We ran r²SCAN on YIrCu4 (space group F-43m) and found that its mean Bader basin volume (Y) is 13.1 Å³, its mean Bader basin volume (Ir) is 21.9 Å³ and its mean Bader basin volume (Cu) is 12.3 Å³.
When Na2Au2Si (space group C2/c) is calculated with r²SCAN, the states at the Fermi level per eV per atom of its element (Au 5d) is 0.11 and the states at the Fermi level per eV per atom of its element (Si 3p) is 0.58.